Q: What does r²SCAN+rVV10 give for the hexagonal Nb₄AlC₃(0001)/orthorhombic AlGaN₂(100) [wurtzite (11-20)] interface (remark: this method failed a lab check: work of separation)?
A: The ideal work of separation (W_sep) is 2.99 J m⁻².

Q: What does r²SCAN+rVV10 give for the L10 MnPt(110)/cubic CaF₂(110) interface (remark: this method failed a lab check: work of separation)?
A: The ideal work of separation (W_sep) is 0.90 J m⁻².

Task: estimate the r²SCAN+rVV10 result for the tetragonal SnO(001)/cubic Si(110) interface, coincidence cell 3.
Answer: ideal work of separation (W_sep) 0.927 J m⁻², shortest distance across the interface 2.60 Å and interface dipole potential -0.842 eV

Q: What does r²SCAN+rVV10 give for Nb(110) on MgO(110) (rock salt structure) (remark: this method failed a lab check: a work of adhesion's change between two substrates)?
A: The separation work is 2.17 J m⁻², the work of adhesion (capped at twice the metal surface energy) is 2.17 J m⁻² and the θ_c is 97 deg.

Q: What does r²SCAN+rVV10 give for P-4m2 AlInP2(100) [zincblende (110)] on I-42d CuAlSe2(110)?
A: The ideal work of adhesion is 1.68 J m⁻², the minimum film–substrate interatomic distance is 2.21 Å and the interface dipole energy is 0.05 eV.

Task: estimate the r²SCAN+rVV10 result for the tetragonal BaO₂(110)/matlockite-type PbBrF(001) interface, coincidence cell 2.
Answer: ideal work of separation (W_sep) 0.309 J m⁻², shortest distance across the interface 3.41 Å and interface dipole potential -0.765 eV

Task: estimate the r²SCAN+rVV10 result for P63/mmc Ho(0001) on Pm-3m SrHg(111).
Answer: ideal work of separation (W_sep) 1.76 J m⁻², shortest distance across the interface 2.87 Å and contact potential V_c 0.331 eV

Task: estimate the r²SCAN+rVV10 result for the cubic BaZrO₃(110)/zinc-blende ZnTe(110) interface.
Answer: ideal work of separation (W_sep) 1.07 J m⁻², shortest distance across the interface 1.96 Å and interface dipole potential -1.66 eV

Task: estimate the r²SCAN+rVV10 result for the rhombohedral AgScO₂(11-20)/TiO₂(100) (P4₂/mnm) interface.
Answer: ideal work of separation (W_sep) 1.14 J m⁻², shortest distance across the interface 1.87 Å and interface dipole potential -2.13 eV

Task: estimate the r²SCAN+rVV10 result for the cubic SrPd₂(110)/cubic TaC(100) interface.
Answer: ideal work of separation (W_sep) 2.29 J m⁻², shortest distance across the interface 2.07 Å and contact potential V_c 0.16 eV

Task: estimate the r²SCAN+rVV10 result for the cubic Cs₂GeF₆(111)/cubic SrCl₂(111) interface, coincidence cell 2.
Answer: ideal work of separation (W_sep) 0.131 J m⁻², shortest distance across the interface 3.23 Å and interface dipole potential -0.0996 eV

Q: What does r²SCAN+rVV10 give for the orthorhombic SrBi₂Ta₂O₉(100)/half-Heusler VFeSb(100) interface?
A: The ideal work of separation (W_sep) is 2.15 J m⁻², the shortest distance across the interface is 1.73 Å and the interface dipole potential is 1.57 eV.

Task: estimate the r²SCAN+rVV10 result for the orthorhombic BaSiN₂(010)/cubic GaN(110) interface.
Answer: ideal work of separation (W_sep) 1.05 J m⁻², shortest distance across the interface 2.26 Å and interface dipole potential -4.30 eV

Task: estimate the r²SCAN+rVV10 result for Li(110) bonded to rock salt-type HfC(001).
Answer: separation work 1.61 J m⁻², work of adhesion (capped at twice the metal surface energy) 1.10 J m⁻², θ_c 0 deg and interfacial distance 1.98 Å

Task: estimate the r²SCAN+rVV10 result for Au(001) bonded to rock salt-type NaF(001) (remark: this method failed a lab check: a work of adhesion's change between two substrates).
Answer: separation work 0.40 J m⁻², work of adhesion (capped at twice the metal surface energy) 0.40 J m⁻² and θ_c 136 deg

Task: estimate the r²SCAN+rVV10 result for the rhombohedral SnSb₂Te₄(0001)/α-Cr₂O₃(0001) interface.
Answer: ideal work of separation (W_sep) 0.51 J m⁻², shortest distance across the interface 2.81 Å and interface dipole potential 0.09 eV